Simulation summary

crystal, symmetry, system, method, remark, result
CuCr4Se8, F-43m, -, r2SCAN, "metallic, and in good metals electrons carry most of the heat", "Pugh ratio (K/G) 2.22; compressional wave velocity 4.06 km s⁻¹; shear wave velocity 2.15 km s⁻¹; average speed of sound 2.41 km s⁻¹; Debye temperature 261 K; κph,min 0.62 W/m·K"
Sn2Ge3S2Se3, Cm, -, PBEsol, -, minimum nearest-neighbour distance 2.501 angstrom
InAu2AsS4, P1, -, sX-LDA, -, computed lowest direct band-gap energy E_dir 1.848 eV
CaBi4, C2/c, -, r2SCAN+rVV10, -, hyperbolic bandwidth 0.00 eV; mean imaginary dielectric constant ε₂ due to interband transitions at wavelengths of 800 to 2500 nm 46
W2S3Se, Pc, "isolated sheet, 2-layer slab", PET-OMat-S+D3(BJ) (machine-learned potential), -, cleavage energy 0.5 J/m²
Y2Si3, Imm2, -, r2SCAN, -, r.m.s. velocity on the Fermi surface 4.47 10⁵ m/s; a-axis plasma frequency 2.55 eV; intraband plasma frequency for b-axis polarisation 2.91 eV; Drude plasma frequency for E ∥ c 1.88 eV
C6H4Ag2N2O5, P21/c, -, r2SCAN+rVV10 shifted to the HSE06 gap, -, photon energy hν at the 1 per micron onset of direct absorption 2.98 eV; computed absorption threshold measured from the band-gap energy 0.08 eV; photon energy hν at the 10 per micron onset of direct absorption 4.05 eV; absorption coefficient at 589 nm from direct transitions 0.00 per μm; maximum theoretical PV efficiency for a 0.5-micrometer-thick absorber (direct absorption only) 3.9 %
MnAu2Ga, Fm-3m, "(110) facet, 4.5 Å slab", PBEsol+SOC, -, work function 4.7 eV
zinc-blende cadmium monoxide, -, absolute temperature 300 K, r2SCAN, -, phonon frequency below which 50% of the heat is carried 54 1/cm; phonon frequency below which 90% of the heat is carried 112 1/cm
Y6Ge3S14, P3, "neutral S vacancy defect, 3d site (0.09, 0.24, 0.25), under S-rich conditions", r2SCAN, -, unrelaxed defect formation energy 2.78 eV; change in total magnetization 0.0 Bohr magnetons
InGeS3, C2/m, -, r2SCAN + spin-orbit coupling, "The undoped crystal's own electrons and holes change the coefficient by 10 μV/K or more up to 10¹⁹ per cm³ at 900 K, and the second set's often at heavier doping and lower temperature too. Those values hang on the gap, and on giving electrons and holes the same relaxation time. r2SCAN usually makes a gap too narrow. HSE06 gives these bands a gap of 1.41 eV", intrinsic conductivity normalised by the relaxation time τ at 600 K 0.0014 ×10¹⁸ per Ω m s; intrinsic conductivity normalised by the relaxation time τ at 900 K 0.049 ×10¹⁸ per Ω m s
Ca7MgTi8Te8O48, P312, -, r2SCANh, -, computed Eg^SOC 4.02 eV; mass per unit volume 4.56 g cm⁻³; energy relative to the most stable decomposition products 14 meV/atom
BaAgP3O9, P212121, -, HSE06, -, computed minimum direct band gap 5.16 eV; computed Eg^SOC 5.08 eV
Ge5Te6, R-3m, -, r2SCAN, -, a-axis resistivity at room temperature 88 micro-ohm cm; c-axis resistivity at room temperature 180 micro-ohm cm
Cs2NiF6, Fm-3m, -, r2SCAN+U, -, band gap pressure coefficient -78.4 meV/GPa; computed slope of Eg versus the natural logarithm of volume 1.54 eV; computed rate of change of the minimum vertical gap with the natural logarithm of volume 0.34 eV; bulk modulus under hydrostatic loading 19.6 GPa
Na3AgS2, Ibam, -, r2SCAN, -, bulk modulus 32 GPa
Cu5O4, C2/m, -, r2SCAN+U, -, atomic volume 11 Å³ per atom
HfZrTiPd4As4, Pm, -, r2SCAN, -, electric field gradient Vzz at Hf -8.34 ×10²¹ V/m²; Hf-site field-gradient asymmetry parameter 0.05; Hf quadrupolar coupling constant CQ (absolute value) 680 MHz; Hf NQR frequency ν_NQR (highest line) 146 MHz; electric field gradient Vzz at Zr -3.03 ×10²¹ V/m²; Zr-site field-gradient asymmetry parameter 0.02
La5InS8, I-4, -, r2SCAN, -, elastic constant C11 119 GPa; elastic constant C12 34.8 GPa; elastic constant C13 39.8 GPa; elastic constant C33 132 GPa; elastic constant C44 27.6 GPa; elastic constant C66 17.9 GPa
UH12C8O6, P-1, -, r2SCAN+rVV10, -, mean Bader effective charge QB of U 3.09 e; mean Bader effective charge QB of H 0.02 e; mean Bader effective charge QB of C 0.43 e; mean Bader effective charge QB of O -1.13 e
BaSn(AsO4)2, C2/m, -, HSE06, -, atomic volume 15 Å³ per atom
Fr2Cu3ZrF12, R-3m, -, r2SCAN shifted to the HSE06 gap, -, photon energy hν at the 1 per micron onset of direct absorption 5.00 eV; computed absorption threshold measured from the band-gap energy 0.29 eV; photon energy hν at the 10 per micron onset of direct absorption 5.76 eV; absorption coefficient at 589 nm from direct transitions 0.00 per μm; maximum theoretical PV efficiency for a 0.5-micrometer-thick absorber (direct absorption only) 0.0 %
Ti3Be gate on silica, -, -, r2SCAN with HSE06 band edges, a learned potential made the glass; doubtful, p-type Schottky barrier 5.57 eV
Li2AgSn2, I41/amd, -, PBEsol + spin-orbit coupling, -, "plasma frequency ωp 4.3 eV; vF,rms 0.78 ×10⁶ m/s; N_↑(EF) + N_↓(EF) 0.25 per eV per atom; electron–phonon coupling constant λ 0.31; transport electron-phonon coupling constant 0.29; median phonon energy weighted by α_tr²F(ω)/ω 15 meV"
ZnInAsSe, R3m, -, r2SCAN+rVV10, -, basal-plane hole effective mass 0.30 m₀; mh* along c 1.9 m₀
Sr2YO3, Immm, -, r2SCAN, -, mass per unit volume 5.49 g cm⁻³; energy relative to the most stable decomposition products 146 meV/atom; cohesion energy 5.67 eV/atom; DOS at the Fermi level 0.23 per eV per atom
Be4HgS5, R3m, -, PBEsol, -, lowest optical phonon frequency at Γ (imaginary shown as negative) 32.92 1/cm
C3H2F3N, P212121, -, r2SCAN+rVV10 shifted to the HSE06 gap, -, photon energy hν at the 1 per micron onset of direct absorption 8.11 eV; computed absorption threshold measured from the band-gap energy 0.05 eV; photon energy hν at the 10 per micron onset of direct absorption 8.16 eV; absorption coefficient at 589 nm from direct transitions 0.00 per μm; maximum theoretical PV efficiency for a 0.5-micrometer-thick absorber (direct absorption only) 0.0 %
Sr2Bi2O5, P21/m, "interstitial O, in the growth that favours it most", r2SCAN with HSE06 band edges, -, formation energy at the VBM for charge state -2 4.96 eV
CaIn2PbI3Br3, P1, -, PBEsol, -, E_f -1.1 eV/atom
ZnCd3O4, Pm-3m, -, PBEsol, -, density of states within about 0.4 eV of the Fermi energy 0.216 states/eV per atom
Y2CuZn16, R3m, -, r2SCAN, -, unscreened Drude plasma energy 4.09 eV; lowest plasmon frequency 12.70 eV; fraction of incident sunlight absorbed by an opaque specimen 35 %; light transmittance τv of a 10 nm layer 18 %; hyperbolic bandwidth 0.00 eV; mean imaginary dielectric constant ε₂ due to interband transitions at wavelengths of 800 to 2500 nm 48